First-principles data

* beta-hafnium molybdate: HSE unit cell volume 566.7 Å³, number of formula units Z 4, volume per atom 12.88 Å³
* AlBAs<sub>2</sub> (space group I-42d): HSEsol unit cell volume (Z = 4) 280.3 Å³